First-principles data

## NaCuGaF6 (space group C2/c)
r2SCAN+U results
E_hull: 10 meV/atom
density: 4.00 g/cm³